Simulation summary

crystal & symmetry & method & lowest optical phonon at the zone centre (negative if imaginary) [cm⁻¹] & mean linear thermal expansion coefficient at 300 K [10⁻⁶/K] & thermal expansion coefficient across the c axis at 300 K [10⁻⁶/K] & thermal expansion coefficient along the c axis at 300 K [10⁻⁶/K] & mean Grüneisen parameter at 300 K & heat capacity at constant pressure at 300 K [J/(mol K)] \\
\hline
InBNAs & R3m, #160 & PBEsol & 104.0 & 5.552 & 5.957 & 4.744 & 0.963 & 74.76 \\
HfTaCN & P4/mmm, #123 & PBEsol & 147.0 & 5.763 & 5.438 & 6.413 & 1.905 & 77.60 \\